1. Cmc2_1 Al4CO4(010) covered by I-42m Cu2CdSiTe4(110): r2SCAN+rVV10 work of separation W_sep 0.978 J/m^2, smallest cross-interface atomic separation 1.70 Å, interface dipole -0.0478 eV
2. Pm-3m KMgF3(100) on I4/mmm K2HgO2(001): r2SCAN+rVV10 work of separation W_sep 1.34 J/m^2, smallest cross-interface atomic separation 2.12 Å, interface dipole 2.99 eV
3. Cmce LaOS(201) covered by Fm-3m Rh2P(110): r2SCAN+rVV10 (remark: this method failed a lab check: work of separation) work of separation W_sep 1.22 J/m^2
4. C2/m BiSe2(100) covered by P6/mmm TiB2(10-11): r2SCAN+rVV10 (remark: this method failed a lab check: work of separation) work of separation W_sep 2.09 J/m^2
5. Fd-3m Gd2Ti2O7(110) covered by R32 Ni3Se2(01-12): r2SCAN+rVV10 (remark: this method failed a lab check: work of separation) work of separation W_sep 0.37 J/m^2
6. Fm-3m Ca(111) covered by P6_3/mmc Mg(0001): r2SCAN+rVV10 work of separation W_sep 1.21 J/m^2, smallest cross-interface atomic separation 3.17 Å, contact potential difference Φ(Mg) − Φ(Ca) 0.731 eV
7. Fm-3m Ag(110) on P63/m Nb3S4(10-10): r2SCAN+rVV10 work of separation W_sep 1.27 J/m^2, smallest cross-interface atomic separation 2.59 Å, contact potential difference Φ(Ag) − Φ(Nb3S4) 0.55 eV
8. P6_3/mmc LaSeF(10-12) covered by P-4m2 InGaP2(112) [zincblende (110)]: r2SCAN+rVV10 work of separation W_sep 0.899 J/m^2, smallest cross-interface atomic separation 2.64 Å, interface dipole 1.36 eV
9. Cmce Ga(100) on F-43m BP(110): r2SCAN+rVV10 (remark: this method failed a lab check: work of separation) work of separation W_sep 1.46 J/m^2
10. Co(0001)/Ca-terminated orthorhombic perovskite-structured CaTiO3(010) interface: r2SCAN+rVV10 (remark: this method failed a lab check: a work of adhesion's change between two substrates) work of separation W_sep 1.06 J/m^2, interfacial work of adhesion (bounded above by 2γ of the metal) 1.06 J/m^2, wetting angle 126 deg
11. I-42d CuInSe2(110) covered by Fm-3m NaBr(110): r2SCAN+rVV10 work of separation W_sep 0.579 J/m^2, smallest cross-interface atomic separation 2.74 Å, interface dipole -1.07 eV
12. P-62m CaP(10-10) covered by Pna2_1 MgGeN2(010): r2SCAN+rVV10 work of separation W_sep 1.63 J/m^2, smallest cross-interface atomic separation 1.69 Å, interface dipole 1.45 eV
13. Fm-3m Pt(111) covered by Fm-3m Pd(111): r2SCAN+rVV10 work of separation W_sep 4.13 J/m^2, smallest cross-interface atomic separation 2.74 Å, contact potential difference Φ(Pd) − Φ(Pt) -0.562 eV
14. P-4m2 InGaSb2(001) [zincblende (100)] covered by Fm-3m TiN(100): r2SCAN+rVV10 (remark: this method failed a lab check: work of separation) work of separation W_sep 0.76 J/m^2
15. R-3c GaF3(01-12) on P63mc ZnO(10-10): r2SCAN+rVV10 work of separation W_sep 0.989 J/m^2, smallest cross-interface atomic separation 1.94 Å, interface dipole 1.85 eV
16. Pa-3 ZnSe2(100) covered by Pm-3m TmIn3(100): r2SCAN+rVV10 (remark: this method failed a lab check: work of separation) work of separation W_sep 2.21 J/m^2
17. P2_1/c La2Si2O7(011) covered by C2/m Pt3Si(10-1): r2SCAN+rVV10 (remark: this method failed a lab check: work of separation) work of separation W_sep 1.41 J/m^2
18. Pm-3m YZn(110) covered by I4_1/amd Sn(110): r2SCAN+rVV10 work of separation W_sep 2.02 J/m^2, smallest cross-interface atomic separation 2.75 Å, contact potential difference Φ(Sn) − Φ(YZn) 0.812 eV
19. I4/mmm Ba2PbO4(001) covered by Fm-3m Au(100): r2SCAN+rVV10 (remark: this method failed a lab check: work of separation) work of separation W_sep 0.833 J/m^2
20. R-3m Al4C3(0001) covered by Fm-3m ThN(111): r2SCAN+rVV10 (remark: this method failed a lab check: work of separation) work of separation W_sep 1.45 J/m^2
21. Pnma Bi2S3(100) covered by I4_1/amd TiO2(112): r2SCAN+rVV10 work of separation W_sep 0.318 J/m^2, smallest cross-interface atomic separation 2.57 Å, interface dipole 0.474 eV
22. Fd-3m LaRu2(111) on Fm-3m NaCl(100), fit 2: r2SCAN+rVV10 (remark: this method failed a lab check: work of separation) work of separation W_sep 0.484 J/m^2
23. R-3m SmSI(0001) covered by P-3m1 Ag2F(01-11): r2SCAN+rVV10 (remark: this method failed a lab check: work of separation) work of separation W_sep 0.36 J/m^2
24. F-43m GaSb(110) covered by I-42d CdSnP2(101): r2SCAN+rVV10 work of separation W_sep 0.88 J/m^2, smallest cross-interface atomic separation 2.32 Å, interface dipole -0.01 eV